Computed values

* TlAsSe2 (P21/c): HSEsol enthalpy of formation -0.25 eV per atom